DFT results

When O6SbSrTe (P-31c) is calculated with DFT (r2SCAN), the C11 is 195 GPa, the C12 is 115 GPa, the C13 is 51.4 GPa, the C33 is 93.3 GPa, the C44 is 38.5 GPa and the C15 is 12.3 GPa.
When Ba2TiTaO6 (Immm) is calculated with r²SCAN+U shifted to the HSE06 gap, the computed offset of the absorption onset above the band gap is 0.61 eV, the absorption threshold for vertical transitions at α = 10 μm⁻¹ is 2.75 eV, the 589 nm absorption coefficient due to k-conserving transitions is 3.3 per μm and the ideal solar cell efficiency η (thickness L = 0.5 μm, direct absorption) is 14.2 %.
When the (010) surface of MgCd4SeTe4 (Cm) (9.1 Å film) is calculated with DFT (PBEsol), the surface energy σ is 0.3 J/m^2.
When hexagonal CdSe (11-20) covered by cubic CoAl (110) is calculated with r²SCAN+rVV10 with HSE06 band edges (remark: this method failed a lab check: a barrier's change between two metals on one substrate), the n-type SBH is -0.06 eV and the p-type SBH is 1.52 eV.
When Al3BaPt (I4mm) is calculated with hybrid DFT (HSE06), the lowest q = 0 optical phonon frequency ν_opt (minus sign if imaginary) is 86.06 1/cm.
We ran DFT (r2SCAN) on Al3Ni2Y (P6/mmm) and found that its square root of the per-axis mean-square displacement (MSD) of Y at 0 K is 0.039 Å, its square root of the per-axis mean-square displacement (MSD) of Ni at 0 K is 0.042 Å and its square root of the per-axis mean-square displacement (MSD) of Al at 0 K is 0.050 Å.
We ran DFT (r2SCAN) on HfLi4O6Pt (C2) (remark: doubtful) and found that its hole conductivity effective mass (directional harmonic mean) is 2.557 m₀.
We ran r²SCAN+rVV10 shifted to the HSE06 gap on C9H4MnN2O4 (P21/c) and found that its refractive index at 589 nm at 12° to the c axis is 1.71, its refractive index n along [010] at λ = 589 nm is 1.84 and its refractive index for 589 nm light polarised at an angle of 45° to the a-axis is 2.09.